We ran DFT (PBEsol) on CaGdCuO₄ (calcium gadolinium copper oxide) (#107) and found that its cell volume V is 163.8 Å³ and its number of formula units Z is 2.
We ran DFT (PBEsol) on Ti2ReGa2 (P4/mbm) and found that its unit cell volume is 149.2 Å³ and its number of atoms in the cell is 10.
When rhombohedral BaTiO3 (R3m) is calculated with DFT (PBE), the volume of the conventional unit cell (hexagonal axes) is 205.3 Å³, the number of formula units Z is 3 and the volume per atom is 13.68 Å³.
We ran PBE+D3(BJ) on MoReSe₄ (molybdenum rhenium selenide) (#8) and found that its conventional cell volume (Z = 2) is 234.8 Å³.
When CuAuSb (copper gold antimonide) (#129) is calculated with DFT-LDA, the volume of the conventional unit cell (6 atoms) is 115.8 Å³.
We ran DFT (r2SCAN) on Pt₂HfSi (platinum hafnium silicide) (#63) and found that its conventional cell volume is 254.2 Å³ and its number of atoms in the cell is 16.
We ran DFT (r2SCAN) on Si3As4 (P-43m) and found that its unit-cell volume is 151.2 Å³, its number of atoms in the cell is 7 and its volume per atom is 21.59 Å³.
We ran DFT (r2SCAN) on Ca₂GaGeN (#11) and found that its conventional cell volume is 201.8 Å³, its number of atoms in the cell is 10 and its volume per atom is 20.18 Å³.
When SiBiSe₃ (#162) is calculated with DFT-LDA, the unit cell volume (Z = 2) is 260.1 Å³.
When LiNiPdF₆ (lithium nickel palladium fluoride) (#102) is calculated with r2SCAN+U, the unit cell volume (18 atoms) is 202.7 Å³.
We ran PET-OMAD-S (machine-learned potential) on MnP-type RhGe and found that its unit cell volume is 118.6 Å³ and its number of formula units Z is 4.
When Sr₂LaO₃ (strontium lanthanum oxide) (#164) is calculated with DFT (r2SCAN), the volume of the conventional unit cell is 102.5 Å³ and the number of atoms in the cell is 6.
We ran DFT (r2SCAN) on intermetallic Y₂RuZn₂ (#12) and found that its cell volume (Z = 4) is 419.8 Å³ and its volume per atom is 20.99 Å³.
When intermetallic Rh₄Pt₅Cu (#123) is calculated with DFT (r2SCAN), the unit-cell volume is 143.6 Å³ and the number of atoms in the cell is 10.
When W₂TiSiC₄ (#156) is calculated with DFT (PBEsol), the volume of the unit cell is 96.56 Å³ and the number of formula units Z is 1.
When intermetallic ZrVW₂ (#123) is calculated with DFT-LDA, the cell volume (4 atoms) is 63.01 Å³.
We ran DFT (r2SCAN) on NiPdGe (nickel palladium germanide) (#189) and found that its unit cell volume is 120.3 Å³ and its number of formula units Z is 3.
When bcc Fe is calculated with DFT (PBE), the conventional cell volume is 23.11 Å³ and the number of atoms in the cell is 2.
We ran PET-OMat-S (machine-learned potential) on SnTe (R3m) and found that its cell volume (hexagonal axes, 6 atoms) is 199.2 Å³.
We ran DFT (PBEsol) on Ni2PdTe4 (Fd-3m) and found that its cell volume (Z = 8) is 1245 Å³ and its volume per atom is 22.24 Å³.
When HgZn₃Te₄ (mercury zinc telluride) (#121) is calculated with r2SCAN+rVV10, the conventional cell volume is 474.6 Å³ and the number of formula units Z is 2.
We ran hybrid DFT (HSE06) on VGe₂ (vanadium germanide) (#70) and found that its conventional cell volume is 343.1 Å³ and its number of formula units Z is 8.
We ran rev-vdW-DF2 on TiSi (titanium silicide) (#123) and found that its unit-cell volume (2 atoms) is 28.83 Å³.
We ran DFT (r2SCAN) on Ho2NiSi3 (P6/mmm) and found that its unit cell volume is 216.7 Å³ and its number of atoms in the cell is 12.
When LaCmO₂Cl₂ (#99) is calculated with DFT (r2SCAN), the unit cell volume is 113.2 Å³ and the number of atoms in the cell is 6.
We ran DFT (r2SCAN) on InGa₂BP₄ (#6) and found that its volume of the conventional unit cell is 153.6 Å³ and its number of atoms in the cell is 8.
When Hg₃ZnSe₄ (mercury zinc selenide) (#121) is calculated with MACE-MPA-0 (machine-learned potential), the conventional cell volume is 463.8 Å³, the number of formula units Z is 2 and the volume per atom is 28.99 Å³.
When InSbNP (#156) is calculated with PET-OMAD-S+D3(BJ) (machine-learned potential), the volume of the unit cell (4 atoms) is 81.54 Å³.
We ran vdW-DF-C09 on CaGa₂P₂ (calcium gallium phosphide) (#194) and found that its cell volume is 209.1 Å³ and its number of atoms in the cell is 10.
When Y₈CN₃S₄ (#166) is calculated with DFT (r2SCAN), the volume of the conventional unit cell (hexagonal axes) is 864.5 Å³ and the number of atoms in the cell is 48.
We ran PET-OMat-S+D3(BJ) (machine-learned potential) on In2TeSe (R3m) and found that its conventional cell volume (hexagonal axes) is 385.3 Å³, its number of atoms in the cell is 12 and its volume per atom is 32.10 Å³.
When Cs₃Rb₂NpO₆ (cesium rubidium neptunium oxide) (#12) is calculated with DFT (r2SCAN), the volume of the conventional unit cell (24 atoms) is 531.1 Å³.